{"formula": "C6H3Li2N3O7", "sg": "P21", "case": "conduction electrons", "xc": "r2SCAN+SOC", "Seebeck coefficient S at room temperature and doping concentration 1e+18 cm⁻³ [μV/K]": -683, "Seebeck coefficient S at room temperature and doping concentration 1e+19 cm⁻³ [μV/K]": -485, "Seebeck coefficient S at room temperature and doping concentration 1e+20 cm⁻³ [μV/K]": -287, "Seebeck coefficient S at room temperature and doping concentration 1e+21 cm⁻³ [μV/K]": -100}
{"formula": "CdYbGe", "sg": "P-62m", "case": "conduction electrons", "xc": "r2SCAN+SOC", "remark": "The undoped crystal's own electrons and holes change the coefficient by 10 μV/K or more up to 10²⁰ per cm³ at 300 K, up to 10²¹ at 600 K and up to 10²¹ at 900 K, and the second set's often at heavier doping and lower temperature too. Those values hang on the overlap, and on giving electrons and holes the same relaxation time. r2SCAN can close a real gap", "Seebeck coefficient S at room temperature and doping concentration 1e+18 cm⁻³ [μV/K]": -109, "Seebeck coefficient S at room temperature and doping concentration 1e+19 cm⁻³ [μV/K]": -109, "Seebeck coefficient S at room temperature and doping concentration 1e+20 cm⁻³ [μV/K]": -113, "Seebeck coefficient S at room temperature and doping concentration 1e+21 cm⁻³ [μV/K]": -98}
{"formula": "BeCu2SiSe4", "sg": "I-42m", "case": "conduction electrons", "xc": "HSE06+SOC", "Seebeck coefficient S at room temperature and doping concentration 1e+18 cm⁻³ [μV/K]": -438, "Seebeck coefficient S at room temperature and doping concentration 1e+19 cm⁻³ [μV/K]": -247, "Seebeck coefficient S at room temperature and doping concentration 1e+20 cm⁻³ [μV/K]": -94, "Seebeck coefficient S at room temperature and doping concentration 1e+21 cm⁻³ [μV/K]": -34}
{"formula": "AlAgBaF6", "sg": "P312", "case": "holes", "xc": "HSE06+SOC", "remark": "The holes are so heavy that they may hop rather than move in bands, which the calculation assumes", "Seebeck coefficient S at room temperature and doping concentration 1e+18 cm⁻³ [μV/K]": 810, "Seebeck coefficient S at room temperature and doping concentration 1e+19 cm⁻³ [μV/K]": 612, "Seebeck coefficient S at room temperature and doping concentration 1e+20 cm⁻³ [μV/K]": 414, "Seebeck coefficient S at room temperature and doping concentration 1e+21 cm⁻³ [μV/K]": 216}
{"formula": "SnAg2CaS4", "sg": "I-42m", "case": "conduction electrons", "xc": "HSE06+SOC", "Seebeck coefficient S at room temperature and doping concentration 1e+18 cm⁻³ [μV/K]": -329, "Seebeck coefficient S at room temperature and doping concentration 1e+19 cm⁻³ [μV/K]": -149, "Seebeck coefficient S at room temperature and doping concentration 1e+20 cm⁻³ [μV/K]": -42}
{"formula": "BiCuOTe (bismuth copper oxytelluride)", "sg": "P4/nmm", "case": "holes", "xc": "r2SCAN+SOC", "remark": "The undoped crystal's own electrons and holes change the coefficient by 10 μV/K or more up to 10²⁰ per cm³ at 300 K, up to 10²⁰ at 600 K and up to 10²¹ at 900 K, and the second set's often at heavier doping and lower temperature too. Those values, of which some even have their sign reversed, hang on the overlap, and on giving electrons and holes the same relaxation time. r2SCAN can close a real gap. HSE06 gives these bands a gap of 0.20 eV", "Seebeck coefficient S at room temperature and doping concentration 1e+18 cm⁻³ [μV/K]": 12, "Seebeck coefficient S at room temperature and doping concentration 1e+19 cm⁻³ [μV/K]": 25, "Seebeck coefficient S at room temperature and doping concentration 1e+20 cm⁻³ [μV/K]": 106, "Seebeck coefficient S at room temperature and doping concentration 1e+21 cm⁻³ [μV/K]": 59}
{"formula": "ordered In1.75Ga0.25O3", "sg": "C2/c", "case": "holes", "xc": "HSE06+SOC", "remark": "The holes are so heavy that they may hop rather than move in bands, which the calculation assumes", "Seebeck coefficient S at room temperature and doping concentration 1e+18 cm⁻³ [μV/K]": 769, "Seebeck coefficient S at room temperature and doping concentration 1e+19 cm⁻³ [μV/K]": 571, "Seebeck coefficient S at room temperature and doping concentration 1e+20 cm⁻³ [μV/K]": 374, "Seebeck coefficient S at room temperature and doping concentration 1e+21 cm⁻³ [μV/K]": 184}
{"formula": "hexacelsian (barium aluminosilicate)", "sg": "P-3", "case": "conduction electrons", "xc": "r2SCAN+SOC", "Seebeck coefficient S at room temperature and doping concentration 1e+18 cm⁻³ [μV/K]": -403, "Seebeck coefficient S at room temperature and doping concentration 1e+19 cm⁻³ [μV/K]": -213, "Seebeck coefficient S at room temperature and doping concentration 1e+20 cm⁻³ [μV/K]": -68}
{"formula": "Mg6SeS5", "sg": "C2/m", "case": "electrons", "xc": "r2SCAN+SOC", "Seebeck coefficient S at room temperature and doping concentration 1e+18 cm⁻³ [μV/K]": -455, "Seebeck coefficient S at room temperature and doping concentration 1e+19 cm⁻³ [μV/K]": -261, "Seebeck coefficient S at room temperature and doping concentration 1e+20 cm⁻³ [μV/K]": -97, "Seebeck coefficient S at room temperature and doping concentration 1e+21 cm⁻³ [μV/K]": -26}
{"formula": "Ru4Al3B2", "sg": "P4/mmm", "case": "electrons", "xc": "HSE06+SOC", "Seebeck coefficient S at room temperature and doping concentration 1e+18 cm⁻³ [μV/K]": -1, "Seebeck coefficient S at room temperature and doping concentration 1e+19 cm⁻³ [μV/K]": -1, "Seebeck coefficient S at room temperature and doping concentration 1e+20 cm⁻³ [μV/K]": -1, "Seebeck coefficient S at room temperature and doping concentration 1e+21 cm⁻³ [μV/K]": -2}
{"formula": "LaGaO3 (lanthanum gallate)", "sg": "Imma", "case": "conduction electrons", "xc": "HSE06+SOC", "Seebeck coefficient S at room temperature and doping concentration 1e+18 cm⁻³ [μV/K]": -380, "Seebeck coefficient S at room temperature and doping concentration 1e+19 cm⁻³ [μV/K]": -191, "Seebeck coefficient S at room temperature and doping concentration 1e+20 cm⁻³ [μV/K]": -58}
{"formula": "Ta2Zn3O8", "sg": "C2/c", "case": "holes", "xc": "HSE06+SOC", "Seebeck coefficient S at room temperature and doping concentration 1e+18 cm⁻³ [μV/K]": 755, "Seebeck coefficient S at room temperature and doping concentration 1e+19 cm⁻³ [μV/K]": 556, "Seebeck coefficient S at room temperature and doping concentration 1e+20 cm⁻³ [μV/K]": 359, "Seebeck coefficient S at room temperature and doping concentration 1e+21 cm⁻³ [μV/K]": 167}
{"formula": "Sn5CaTe6", "sg": "C2/m", "case": "conduction electrons", "xc": "HSE06+SOC", "Seebeck coefficient S at room temperature and doping concentration 1e+18 cm⁻³ [μV/K]": -279, "Seebeck coefficient S at room temperature and doping concentration 1e+19 cm⁻³ [μV/K]": -177, "Seebeck coefficient S at room temperature and doping concentration 1e+20 cm⁻³ [μV/K]": -115, "Seebeck coefficient S at room temperature and doping concentration 1e+21 cm⁻³ [μV/K]": -33}
{"formula": "Ba5Au2O8", "sg": "I4/mmm", "case": "electrons", "xc": "HSE06+SOC", "Seebeck coefficient S at room temperature and doping concentration 1e+18 cm⁻³ [μV/K]": -422, "Seebeck coefficient S at room temperature and doping concentration 1e+19 cm⁻³ [μV/K]": -231, "Seebeck coefficient S at room temperature and doping concentration 1e+20 cm⁻³ [μV/K]": -81, "Seebeck coefficient S at room temperature and doping concentration 1e+21 cm⁻³ [μV/K]": -17}
{"formula": "W3Sc2Ba6O18", "sg": "R-3m", "case": "holes", "xc": "HSE06+SOC", "Seebeck coefficient S at room temperature and doping concentration 1e+18 cm⁻³ [μV/K]": 772, "Seebeck coefficient S at room temperature and doping concentration 1e+19 cm⁻³ [μV/K]": 574, "Seebeck coefficient S at room temperature and doping concentration 1e+20 cm⁻³ [μV/K]": 377, "Seebeck coefficient S at room temperature and doping concentration 1e+21 cm⁻³ [μV/K]": 188}
{"formula": "BC8 silicon", "case": "conduction electrons", "xc": "r2SCAN+SOC", "remark": "The undoped crystal's own electrons and holes change the coefficient by 10 μV/K or more up to 10²⁰ per cm³ at 300 K, up to 10²⁰ at 600 K and up to 10²⁰ at 900 K, and the second set's often at heavier doping and lower temperature too. Those values hang on the overlap, and on giving electrons and holes the same relaxation time. r2SCAN can close a real gap. HSE06 gives these bands no gap", "Seebeck coefficient S at room temperature and doping concentration 1e+18 cm⁻³ [μV/K]": -21, "Seebeck coefficient S at room temperature and doping concentration 1e+19 cm⁻³ [μV/K]": -25, "Seebeck coefficient S at room temperature and doping concentration 1e+20 cm⁻³ [μV/K]": -33, "Seebeck coefficient S at room temperature and doping concentration 1e+21 cm⁻³ [μV/K]": -82}
{"formula": "Ba3Nb2O18P4", "sg": "P-1", "case": "conduction electrons", "xc": "HSE06+SOC", "remark": "The electrons are so heavy that they may hop rather than move in bands, which the calculation assumes", "Seebeck coefficient S at room temperature and doping concentration 1e+18 cm⁻³ [μV/K]": -758, "Seebeck coefficient S at room temperature and doping concentration 1e+19 cm⁻³ [μV/K]": -560, "Seebeck coefficient S at room temperature and doping concentration 1e+20 cm⁻³ [μV/K]": -360, "Seebeck coefficient S at room temperature and doping concentration 1e+21 cm⁻³ [μV/K]": -155}
{"formula": "Pb3O4", "sg": "P42/mbc", "case": "holes", "xc": "HSE06+SOC", "Seebeck coefficient S at room temperature and doping concentration 1e+18 cm⁻³ [μV/K]": 642, "Seebeck coefficient S at room temperature and doping concentration 1e+19 cm⁻³ [μV/K]": 444, "Seebeck coefficient S at room temperature and doping concentration 1e+20 cm⁻³ [μV/K]": 254, "Seebeck coefficient S at room temperature and doping concentration 1e+21 cm⁻³ [μV/K]": 91}
{"formula": "Al2GaScO6", "sg": "C2/c", "case": "conduction electrons", "xc": "r2SCAN+SOC", "Seebeck coefficient S at room temperature and doping concentration 1e+18 cm⁻³ [μV/K]": -397, "Seebeck coefficient S at room temperature and doping concentration 1e+19 cm⁻³ [μV/K]": -208, "Seebeck coefficient S at room temperature and doping concentration 1e+20 cm⁻³ [μV/K]": -81, "Seebeck coefficient S at room temperature and doping concentration 1e+21 cm⁻³ [μV/K]": -86}
{"formula": "Ag6SiO8Se", "sg": "I41/amd", "case": "conduction electrons", "xc": "r2SCAN+SOC", "remark": "The undoped crystal's own electrons and holes change the coefficient by 10 μV/K or more up to 10¹⁹ per cm³ at 300 K, up to 10²⁰ at 600 K and up to 10²⁰ at 900 K, and the second set's often at heavier doping and lower temperature too. Those values hang on the gap, and on giving electrons and holes the same relaxation time. r2SCAN can close a real gap. HSE06 gives these bands a gap of 0.81 eV", "Seebeck coefficient S at room temperature and doping concentration 1e+18 cm⁻³ [μV/K]": -52, "Seebeck coefficient S at room temperature and doping concentration 1e+19 cm⁻³ [μV/K]": -85, "Seebeck coefficient S at room temperature and doping concentration 1e+20 cm⁻³ [μV/K]": -80, "Seebeck coefficient S at room temperature and doping concentration 1e+21 cm⁻³ [μV/K]": -23}
{"formula": "TlH5P2O8", "sg": "C2/c", "case": "conduction electrons", "xc": "HSE06+SOC", "Seebeck coefficient S at room temperature and doping concentration 1e+18 cm⁻³ [μV/K]": -611, "Seebeck coefficient S at room temperature and doping concentration 1e+19 cm⁻³ [μV/K]": -414, "Seebeck coefficient S at room temperature and doping concentration 1e+20 cm⁻³ [μV/K]": -231, "Seebeck coefficient S at room temperature and doping concentration 1e+21 cm⁻³ [μV/K]": -92}
{"formula": "TeO3", "sg": "R-3c", "case": "electrons", "xc": "HSE06+SOC", "Seebeck coefficient S at room temperature and doping concentration 1e+18 cm⁻³ [μV/K]": -410, "Seebeck coefficient S at room temperature and doping concentration 1e+19 cm⁻³ [μV/K]": -219, "Seebeck coefficient S at room temperature and doping concentration 1e+20 cm⁻³ [μV/K]": -73}
{"formula": "Hf3Ni4Sb4", "sg": "I-42m", "case": "electrons", "xc": "HSE06+SOC", "Seebeck coefficient S at room temperature and doping concentration 1e+18 cm⁻³ [μV/K]": -550, "Seebeck coefficient S at room temperature and doping concentration 1e+19 cm⁻³ [μV/K]": -353, "Seebeck coefficient S at room temperature and doping concentration 1e+20 cm⁻³ [μV/K]": -164, "Seebeck coefficient S at room temperature and doping concentration 1e+21 cm⁻³ [μV/K]": -45}
{"formula": "Ca5Ge3", "sg": "I4/mcm", "case": "conduction electrons", "xc": "r2SCAN+SOC", "remark": "The undoped crystal's own electrons and holes change the coefficient by 10 μV/K or more up to 10²⁰ per cm³ at 300 K, up to 10²⁰ at 600 K and up to 10²⁰ at 900 K, and the second set's often at heavier doping and lower temperature too. Those values hang on the overlap, and on giving electrons and holes the same relaxation time. r2SCAN can close a real gap. HSE06 gives these bands no gap", "Seebeck coefficient S at room temperature and doping concentration 1e+18 cm⁻³ [μV/K]": -7, "Seebeck coefficient S at room temperature and doping concentration 1e+19 cm⁻³ [μV/K]": -8, "Seebeck coefficient S at room temperature and doping concentration 1e+20 cm⁻³ [μV/K]": -21, "Seebeck coefficient S at room temperature and doping concentration 1e+21 cm⁻³ [μV/K]": -26}
{"formula": "Ni3Hf", "sg": "R-3m", "case": "holes", "xc": "HSE06+SOC", "Seebeck coefficient S at room temperature and doping concentration 1e+18 cm⁻³ [μV/K]": -9, "Seebeck coefficient S at room temperature and doping concentration 1e+19 cm⁻³ [μV/K]": -9, "Seebeck coefficient S at room temperature and doping concentration 1e+20 cm⁻³ [μV/K]": -9, "Seebeck coefficient S at room temperature and doping concentration 1e+21 cm⁻³ [μV/K]": -2}
{"formula": "BiAgYb", "sg": "P63mc", "case": "conduction electrons", "xc": "r2SCAN+SOC", "remark": "The undoped crystal's own electrons and holes change the coefficient by 10 μV/K or more up to 10²¹ per cm³ at 300 K, up to 10²¹ at 600 K and up to 10²¹ at 900 K, and the second set's often at heavier doping and lower temperature too. Those values hang on the overlap, and on giving electrons and holes the same relaxation time. r2SCAN can close a real gap", "Seebeck coefficient S at room temperature and doping concentration 1e+18 cm⁻³ [μV/K]": -58, "Seebeck coefficient S at room temperature and doping concentration 1e+19 cm⁻³ [μV/K]": -58, "Seebeck coefficient S at room temperature and doping concentration 1e+20 cm⁻³ [μV/K]": -56, "Seebeck coefficient S at room temperature and doping concentration 1e+21 cm⁻³ [μV/K]": -41}
{"formula": "VTaBaO6", "sg": "P3", "case": "holes", "xc": "HSE06+SOC", "Seebeck coefficient S at room temperature and doping concentration 1e+18 cm⁻³ [μV/K]": 606, "Seebeck coefficient S at room temperature and doping concentration 1e+19 cm⁻³ [μV/K]": 410, "Seebeck coefficient S at room temperature and doping concentration 1e+20 cm⁻³ [μV/K]": 230, "Seebeck coefficient S at room temperature and doping concentration 1e+21 cm⁻³ [μV/K]": 135}
{"formula": "rhombohedral BaCeO3", "sg": "R-3c", "case": "holes", "xc": "HSE06+SOC", "Seebeck coefficient S at room temperature and doping concentration 1e+18 cm⁻³ [μV/K]": 530, "Seebeck coefficient S at room temperature and doping concentration 1e+19 cm⁻³ [μV/K]": 336, "Seebeck coefficient S at room temperature and doping concentration 1e+20 cm⁻³ [μV/K]": 171, "Seebeck coefficient S at room temperature and doping concentration 1e+21 cm⁻³ [μV/K]": 92}
{"formula": "Sc2Pt2O7", "sg": "Fd-3m", "case": "holes", "xc": "r2SCAN+SOC", "Seebeck coefficient S at room temperature and doping concentration 1e+18 cm⁻³ [μV/K]": 751, "Seebeck coefficient S at room temperature and doping concentration 1e+19 cm⁻³ [μV/K]": 553, "Seebeck coefficient S at room temperature and doping concentration 1e+20 cm⁻³ [μV/K]": 355, "Seebeck coefficient S at room temperature and doping concentration 1e+21 cm⁻³ [μV/K]": 164}
{"formula": "Cu7BaK3S6", "sg": "C2/m", "case": "holes", "xc": "r2SCAN+SOC", "remark": "The undoped crystal's own electrons and holes change the coefficient by 10 μV/K or more up to 10¹⁸ per cm³ at 300 K, up to 10¹⁹ at 600 K and up to 10²⁰ at 900 K, and the second set's often at heavier doping and lower temperature too. Those values, of which some even have their sign reversed, hang on the gap, and on giving electrons and holes the same relaxation time. r2SCAN usually makes a gap too narrow. HSE06 gives these bands a gap of 1.12 eV", "Seebeck coefficient S at room temperature and doping concentration 1e+18 cm⁻³ [μV/K]": 516, "Seebeck coefficient S at room temperature and doping concentration 1e+19 cm⁻³ [μV/K]": 338, "Seebeck coefficient S at room temperature and doping concentration 1e+20 cm⁻³ [μV/K]": 167, "Seebeck coefficient S at room temperature and doping concentration 1e+21 cm⁻³ [μV/K]": 47}
{"formula": "ordered ZnTe0.5Se0.5", "sg": "Cm", "case": "conduction electrons", "xc": "r2SCAN+SOC", "Seebeck coefficient S at room temperature and doping concentration 1e+18 cm⁻³ [μV/K]": -229, "Seebeck coefficient S at room temperature and doping concentration 1e+19 cm⁻³ [μV/K]": -79, "Seebeck coefficient S at room temperature and doping concentration 1e+20 cm⁻³ [μV/K]": -25}
{"formula": "BaSnF6", "sg": "R-3", "case": "electrons", "xc": "HSE06+SOC", "Seebeck coefficient S at room temperature and doping concentration 1e+18 cm⁻³ [μV/K]": -431, "Seebeck coefficient S at room temperature and doping concentration 1e+19 cm⁻³ [μV/K]": -238, "Seebeck coefficient S at room temperature and doping concentration 1e+20 cm⁻³ [μV/K]": -83}